DFT results

Th6Sb3AsP2 (C2/m)
functional: r2SCAN+rVV10
abs. cross section per particle volume (small sphere in water, 400–700 nm): 12 μm²/μm³
abs. cross section per particle volume (small sphere in water, 700–1350 nm): 12 μm²/μm³

AgGaSn₂ (P4/mmm, no. 123)
functional: r2SCAN
abs. cross section per particle volume (small sphere in water, 400–700 nm): 5.7 μm²/μm³
abs. cross section per particle volume (small sphere in water, 700–1350 nm): 1.6 μm²/μm³

W₂Fe₃Co (P6₃/mmc, no. 194)
functional: r2SCAN
abs. cross section per particle volume (small sphere in water, 400–700 nm): 10 μm²/μm³
abs. cross section per particle volume (small sphere in water, 700–1350 nm): 3.7 μm²/μm³

La₂RuP (Amm2, no. 38)
functional: r2SCAN
abs. cross section per particle volume (small sphere in water, 400–700 nm): 16 μm²/μm³
abs. cross section per particle volume (small sphere in water, 700–1350 nm): 4.7 μm²/μm³